compound, space group, theory, bulk modulus B [GPa]
AsGePd₂Sr, "I4mm, No. 107", r²SCAN, 90